Computed values

tetragonal germanium(IV) oxide
functional: DFT (r2SCAN)
elongation of the equilibrium crystal shape: 1.6
particle flatness (Wulff model): 1
surface area fraction of the dominant form on the equilibrium crystal shape: 27 %
surface energy weighted by Wulff facet area fractions: 1.40 J/m²
E_f of a 5 nm nanoparticle: -1.713 eV per atom
sphericity (Wulff construction): 0.93

orthorhombic Ag14GaSn (Amm2, #38)
functional: DFT (r2SCAN)
Fermi-level DOS projected onto Ag 4d orbitals (per eV per Ag atom): 0.038
Fermi-level DOS projected onto Ga 4s orbitals (per eV per Ga atom): 0.14
Fermi-level DOS projected onto Ga 4p orbitals (per eV per Ga atom): 0.43
Fermi-level DOS projected onto Sn 5s orbitals (per eV per Sn atom): 0.11
Fermi-level DOS projected onto Sn 5p orbitals (per eV per Sn atom): 0.43